Calculated properties

Within r2SCAN, monoclinic La₂PdSn₂ [No. 12] is found to have a states at the Fermi level of 0.53 per eV per atom.

Mg substituting for Al in cubic In₃AlAs₄ [No. 215] (in the growth that favours it most) was studied in r2SCAN+rVV10 with HSE06 band edges, where its formation energy with Fermi level in mid gap equals 0.41 eV.

Within r2SCAN+D3(BJ), triclinic H₃BOF₄ [No. 2] is found to have a lowest optical phonon at the zone centre (negative if imaginary) of 77.37 cm⁻¹.

hexagonal WRuB₄ [No. 187] was studied in r2SCAN, where its width of hyperbolic range equals 0.00 eV and its mean interband ε2 from 800 to 2500 nm equals 27.

orthorhombic YPt₂Pd [No. 65] was studied in r2SCAN, where its volume equals 17.2 Å³ per atom.

Within r2SCAN+rVV10, trigonal Sb₄AsTe₇ [No. 164] is found to have an interband ε2 (3 eV) of 9.6 and an interband ε2 (5 eV) of 2.1.

Within r2SCAN, tetragonal LuBi₂O₄Br [No. 123] is found to have a bulk modulus of 77 GPa.

The (001) surface of Sr2Ag2NiO2Se2 [I4/mmm] (ending in half a plane of Ag over Se) was studied in r2SCAN, where its filled surface states above valence top equals 0.11 eV and its tensile surface stress averaged over directions equals 0.0 N/m.